Simulation summary

1. rhombohedral SmGaTe2 (space group R-3m): HSE06+D3 cell volume (hexagonal axes, Z = 3) 359.0 Å³